BaRhInSn (R3m) was studied in r2SCAN, where its density of states at the Fermi level equals 0.60 per eV per atom.